Calculated properties

We ran r2SCAN with the gap of HSE06, with independent particles on Be₂CaP₂ [P-3m1] and found that its maximum refractive index over all polarization directions at a wavelength of 1550 nm is 3.02.
We ran r2SCAN+rVV10 with the gap of HSE06, with independent particles on Cd₄Te₃Se [P-43m] and found that its maximum refractive index over all polarization directions at a wavelength of 1550 nm is 2.69.
We ran r2SCAN with the gap of HSE06, with independent particles on Cd₂GeSiP₄ [I-4] and found that its maximum refractive index over all polarization directions at a wavelength of 1550 nm is 3.16.